Computed values

Sc6MoO12 in R-3 | r²SCAN | sum of the 0 K compliance matrix elements S<sub>11</sub> and S<sub>12</sub> 3.18 1/TPa | compliance coefficient S13 (0 K) -1.17 1/TPa | compliance coefficient S33 (0 K) 4.04 1/TPa
monoclinic NbTa<sub>2</sub>O<sub>8</sub> in No. 12 | r2SCANh | calculated smallest direct gap 3.91 eV | calculated density 6.66 g/cm^3 | E<sub>compound</sub> − E<sub>competing</sub> phases 45 meV/atom
orthorhombic RuNbTi in No. 63 | r²SCAN | lightness (L*) 83 | CIE a* -1 | colour coordinate b* 1 | CIELAB chroma C* 1
triclinic BaPF<sub>7</sub> in No. 2, Ba interstitial (Ba<sub>i</sub>) | DD-RSH-CAM (remark: further charges may be stable) | ε(+2/0) − E<sub>v</sub> 7.51 eV | E<sub>c</sub> − ε(+2/0) 5.29 eV
C6H12K2MnN8O16 in P-1 | r2SCAN+U+rVV10 | elastic modulus c<sub>24</sub> -1.0 GPa | elastic modulus c<sub>25</sub> -4.4 GPa | elastic modulus c<sub>26</sub> -1.6 GPa | elastic modulus c<sub>34</sub> 0.0 GPa | elastic modulus c<sub>35</sub> -6.2 GPa | elastic modulus c<sub>36</sub> 0.1 GPa
cubic PdSr<sub>4</sub> in No. 221 | r²SCAN | DOS(E<sub>F</sub>) 0.68 per eV per atom
tetragonal Si<sub>7</sub>S<sub>4</sub> in No. 121 | r²SCAN | shear elastic modulus 30 GPa | Young's modulus of elasticity 75 GPa
BaAgN in C2/m | r2SCAN+rVV10 | silver electric field gradient (V<sub>zz</sub>) 11.3 ×10²¹ V/m² | η<sub>Q</sub>(Ag) 0.10 | barium electric field gradient (V<sub>zz</sub>) -10.3 ×10²¹ V/m² | η<sub>Q</sub>(Ba) 0.52 | magnitude of C<sub>Q</sub>(Ba) 58.8 MHz | position of the highest-frequency peak in the barium NQR spectrum 30.7 MHz
cubic GaCuPtMn in No. 216 | r²SCAN | Mn 3d orbital occupancy per atom 5.6 | band center ε_3d − E<sub>F</sub> of occupied Mn states -3.26 eV | Pt 5d orbital occupancy per atom 9.1 | band center ε_5d − E<sub>F</sub> of occupied Pt states -3.88 eV | Cu 3d orbital occupancy per atom 9.7 | band center ε_3d − E<sub>F</sub> of occupied Cu states -2.99 eV
trigonal cuprous phosphate (Cu<sub>3</sub>PO<sub>4</sub>) in No. 164, mobile holes (h⁺) | HSE06+SOC | (S²σ/τ)_max at room temperature 23 ×10¹⁰ W/(m K² s) | (S²σ/τ)_max at T = 600 K 33 ×10¹⁰ W/(m K² s) | (S²σ/τ)_max at T = 900 K 33 ×10¹⁰ W/(m K² s)
monoclinic In<sub>4</sub>MnZnS<sub>8</sub> in No. 8 | r2SCAN+rVV10 | net magnetic moment μ 0.00 μ_B/atom
melt-quenched amorphous Si<sub>29.8</sub>Mg<sub>5.3</sub>O<sub>64.9</sub> | r2SCAN+rVV10 (remark: a learned potential made the glass) | specific heat capacity in the harmonic approximation at 500 K 0.984 kJ/(kg K) | specific heat capacity in the harmonic approximation at 600 K 1.05 kJ/(kg K)
hexagonal SnAgNd in No. 186 | r²SCAN | silver electric field gradient (V<sub>zz</sub>) 3.87 ×10²¹ V/m² | η<sub>Q</sub>(Ag) 0.00 | tin electric field gradient (V<sub>zz</sub>) 5.90 ×10²¹ V/m² | η<sub>Q</sub>(Sn) 0.00
Ba3MgPtO6 in R-3c | r²SCAN | Pugh's ratio B/G 2.09 | longitudinal elastic wave velocity (v<sub>l</sub>) 5.00 km s⁻¹ | shear wave velocity 2.70 km s⁻¹ | average elastic wave velocity v<sub>m</sub> 3.01 km s⁻¹ | T<sub>D</sub> 361 K | minimal lattice thermal conductivity (k<sub>min</sub>) 0.94 W/m·K
trigonal InSc<sub>2</sub>N<sub>3</sub> in No. 164, under biaxial strain of -3.6% in the (0001) plane | GW (G0W0@r2SCAN) | calculated E<sub>g</sub> (direct) 3.032 eV
monoclinic Pt<sub>2</sub>Y<sub>3</sub>Si<sub>4</sub> in No. 12 | r²SCAN | shortest Pt–Si bond length 2.35 Å | shortest Si–Si distance 2.35 Å | shortest Y–Si bond length 3.09 Å
Na3CrSiO4(CO3) in P21/m | r2SCAN+U | O 2p orbital occupancy per atom 5.0 | centre of gravity of the occupied O 2p states with respect to the top of the valence band -3.53 eV
monoclinic Ga<sub>2</sub>BaGe<sub>2</sub>O<sub>8</sub> in No. 14, substitutional N impurity at the O site (N<sub>O</sub>), lattice site 4e (0.01, 0.08, 0.3), growth environment where the defect forms most readily | r2SCAN with HSE06 band edges | formation energy for E<sub>F</sub> in the middle of the band gap 2.80 eV
RaPbBr4 in P4/mmm | r2SCAN+rVV10 | shortest Pb–Br bond length 3.21 Å | shortest Ra–Br bond length 3.36 Å
SrCaNF in R3m | HSE | calculated smallest direct gap 2.89 eV | calculated E<sub>g</sub>^SOC 2.85 eV
tetragonal Pt<sub>2</sub>FeCr in No. 119 | r2SCAN+SOC | magnetocrystalline anisotropy energy per unit volume -10.3 MJ/m³ | magnetocrystalline anisotropy energy -1.8 meV per magnetic atom
B3 BeTe(110) on a tetragonal CdZnTe<sub>2</sub>(100) [zincblende (110)] substrate | r2SCAN+rVV10 | interface separation energy 0.157 J m⁻² | minimum distance across the interface d<sub>min</sub> 3.84 Å | interfacial dipole energy -0.101 eV
Fe5Pt4Co in P4/mmm | PBEsol+DMFT | largest local d moment surviving at long times in the paramagnet 2.715 Bohr magnetons | largest instantaneous d-shell magnetic moment 2.900 Bohr magnetons
tetragonal Au<sub>5</sub>Co in No. 123 | r²SCAN | formation energy 0.07 eV atom⁻¹